Calculated properties

## hexagonal SrInSn (P-6m2)
DFT (r2SCAN) results
colour parameter L*: 74
redness (a*): -4
CIELAB b*: 5
CIE 1976 a,b chroma: 7

## orthorhombic BaIr2Ga3 (Cmcm)
DFT (r2SCAN) results
colour parameter L*: 75
redness (a*): 1
CIELAB b*: 4
CIE 1976 a,b chroma: 4

## trigonal Y3Bi2Se (P-3m1)
r2SCAN+rVV10 results
colour parameter L*: 69
redness (a*): -2
CIELAB b*: 1
CIE 1976 a,b chroma: 2

## rhombohedral SrCaPdZn (R3m)
r2SCAN+rVV10 results
colour parameter L*: 84
redness (a*): -2
CIELAB b*: 11
CIE 1976 a,b chroma: 12

## tetragonal Zr2NiPdCu2Ga2 (P-4m2)
DFT (r2SCAN) results
colour parameter L*: 72
redness (a*): 3
CIELAB b*: -1
CIE 1976 a,b chroma: 3

## NbCrSi4 (C2/m)
DFT (r2SCAN) results
colour parameter L*: 76
redness (a*): -2
CIELAB b*: 1
CIE 1976 a,b chroma: 2

## tetragonal BaCu4S4 (I4/m)
DFT (r2SCAN) results
colour parameter L*: 41
redness (a*): -8
CIELAB b*: -10
CIE 1976 a,b chroma: 13

## Y5ScRu6 (Immm)
DFT (r2SCAN) results
colour parameter L*: 71
redness (a*): -1
CIELAB b*: 8
CIE 1976 a,b chroma: 8

## tetragonal FeRu2Al3 (P4/mmm)
DFT (r2SCAN) results
colour parameter L*: 76
redness (a*): -1
CIELAB b*: 4
CIE 1976 a,b chroma: 4

## tetragonal Sr4Nb3O10 (I4/mmm)
DFT (r2SCAN) results
colour parameter L*: 38
redness (a*): 63
CIELAB b*: 27
CIE 1976 a,b chroma: 68

## TaMo3BeB3 (Amm2)
DFT (r2SCAN) results
colour parameter L*: 76
redness (a*): 0.00
CIELAB b*: 3
CIE 1976 a,b chroma: 3

## hexagonal DyCuCd (P-62m)
DFT (r2SCAN) results
colour parameter L*: 78
redness (a*): -6
CIELAB b*: -3
CIE 1976 a,b chroma: 7